We ran r2SCAN+U on SrV(PO4)2 in C2/m and found that its net spin moment is 0.00 μB per atom.
When Zr3Ni12Al in P4/mmm is calculated with r2SCAN, the net spin moment is 0.01 μB per atom.
When Ni2IrSn intermetallic in P4/mmm is calculated with r2SCAN, the net spin moment is 0.23 μB per atom.
We ran r2SCAN on americium vanadium sulfide (AmVS3) in Pnma and found that its net spin moment is 1.60 μB per atom.
When Gd3In3Si in Imm2 is calculated with mBEEF, the net spin moment is 3.31 μB per atom.
When Ba2Cu2NiO2Se2 in I4/mmm is calculated with PBEsol, the net spin moment is 0.06 μB per atom.
We ran r2SCAN+rVV10 on Cs2PbTe4 in Pnma and found that its net spin moment is 0.00 μB per atom.
When Sr2EuPtO6 in P21/c is calculated with r2SCAN, the net spin moment is 0.50 μB per atom.